CuInGeS4 (I-4) by r2SCAN, of the electrons alone, at long wavelengths -> double refraction 0.083, index of refraction (n) 2.668
Ba3Zr2Te2S5 (I4/mmm) by r2SCAN, of the electrons alone, at long wavelengths -> double refraction 0.082, index of refraction (n) 2.939
F5 K1 Lu1 Rb1 (C2/m) by r2SCAN, of the electrons alone, at long wavelengths -> double refraction 0.015, index of refraction (n) 1.449
TlAgSe (Cmce) by r2SCAN, of the electrons alone, at long wavelengths -> double refraction 0.409, index of refraction (n) 3.575
Cl2 Nb1 Se2 (P-1) by r2SCAN, of the electrons alone -> double refraction 0.392, index of refraction (n) 2.382
Zn3Ge2Te5 (P3m1) by r2SCAN, of the electrons alone, at long wavelengths -> double refraction 0.684, index of refraction (n) 3.794
Bi2 Cl1 Se4 Y1 (C2/m) by r2SCAN, of the electrons alone -> double refraction 0.362, index of refraction (n) 3.014
Na1 P5 (P21/m) by r2SCAN, of the electrons alone, at long wavelengths -> double refraction 1.087, index of refraction (n) 2.930
Cl1 La1 Te1 (P4/nmm) by r2SCAN, of the electrons alone -> double refraction 0.236, index of refraction (n) 2.733
F16 Sn6 Ti1 (C2/c) by r2SCAN, of the electrons alone, at long wavelengths -> double refraction 0.057, index of refraction (n) 1.811
ordered Sn0.5Ge0.5Te (R3m) by r2SCAN, of the electrons alone, at long wavelengths -> double refraction 1.785, index of refraction (n) 4.620
ZrSe2S (P21/m) by r2SCAN, of the electrons alone -> double refraction 0.920, index of refraction (n) 3.017
Ba1 F3 H1 Mg1 (Cmc21) by r2SCAN, of the electrons alone, at long wavelengths -> double refraction 0.040, index of refraction (n) 1.594
I1 Sb1 Se1 (P3m1) by r2SCAN, of the electrons alone, at long wavelengths -> double refraction 0.973, index of refraction (n) 3.350
Na3(N3)2F (Immm) by HSE06, of the electrons alone, at long wavelengths -> double refraction 0.293, index of refraction (n) 1.482
CaSbS2I (C2/m) by r2SCAN, of the electrons alone -> double refraction 0.471, index of refraction (n) 2.547